Calculated properties

crystal & symmetry & functional & result \\
\hline
intermetallic Sc$_3$Pd$_4$Zn$_4$ & Immm, orthorhombic & r2SCAN meta-GGA & average Sc Bader charge 1.64 e; average Pd Bader charge -1.27 e; average Zn Bader charge 0.04 e \\
Mg5AgAu2 & Pbam & r2SCAN meta-GGA & average Mg Bader charge 1.52 e; average Ag Bader charge -2.24 e; average Au Bader charge -2.68 e \\
MgHfAu2 & Fm-3m & r2SCAN meta-GGA & average Mg Bader charge 1.61 e; average Hf Bader charge 1.79 e; average Au Bader charge -1.70 e \\
intermetallic Ni$_4$IrPt$_4$ & I4/mmm, tetragonal & r2SCAN meta-GGA & average Ni Bader charge 0.39 e; average Ir Bader charge -0.17 e; average Pt Bader charge -0.35 e \\
intermetallic La$_5$Zn$_2$Ga & I4/mcm, tetragonal & r2SCAN meta-GGA & average La Bader charge 0.90 e; average Zn Bader charge -1.31 e; average Ga Bader charge -1.89 e \\
K$_4$Pa$_3$Si$_4$O$_{17}$ & C2/m, monoclinic & r2SCAN meta-GGA & average K Bader charge 0.90 e; average Pa Bader charge 2.96 e; average Si Bader charge 3.31 e; average O Bader charge -1.51 e \\
SrCeNi2Ge4 & Amm2 & r2SCAN meta-GGA & average Sr Bader charge 1.35 e; average Ce Bader charge 1.51 e; average Ni Bader charge -0.45 e; average Ge Bader charge -0.49 e \\
NiSe2O5 & C2/c & r2SCAN+U+rVV10 & average Ni Bader charge 1.41 e; average Se Bader charge 2.09 e; average O Bader charge -1.12 e \\
LaSbO$_4$ & P2$_1$/c, monoclinic & r2SCAN meta-GGA & average La Bader charge 2.22 e; average Sb Bader charge 3.08 e; average O Bader charge -1.33 e \\
intermetallic YMg$_{14}$Al & Amm2, orthorhombic & r2SCAN meta-GGA & average Al Bader charge -3.14 e \\
intermetallic Mn$_5$Fe$_3$ & Cmmm, orthorhombic & r2SCAN meta-GGA & average Mn Bader charge 0.15 e; average Fe Bader charge -0.25 e \\
intermetallic Sr$_2$CoPdIn$_4$ & Amm2, orthorhombic & r2SCAN meta-GGA & average Sr Bader charge 1.35 e; average Co Bader charge -0.52 e; average Pd Bader charge -1.06 e; average In Bader charge -0.28 e \\
Al2GeSe & I-42d & r2SCAN meta-GGA & average Al Bader charge 1.95 e; average Ge Bader charge -2.29 e; average Se Bader charge -1.60 e \\
intermetallic CaCuIn$_3$ & Pnma, orthorhombic & r2SCAN meta-GGA & average Ca Bader charge 1.36 e; average Cu Bader charge -0.53 e; average In Bader charge -0.28 e \\
Na$_3$YU$_2$Se$_6$ (sodium yttrium uranium selenide) & C2/m, monoclinic & r2SCAN+rVV10 & average Na Bader charge 0.86 e; average Y Bader charge 1.94 e; average U Bader charge 1.83 e; average Se Bader charge -1.36 e \\
La$_3$GdZr$_4$O$_{14}$ (lanthanum gadolinium zirconium oxide) & R$\bar{3}$m, rhombohedral & r2SCAN meta-GGA & average La Bader charge 2.17 e; average Gd Bader charge 2.21 e; average Zr Bader charge 2.68 e; average O Bader charge -1.39 e \\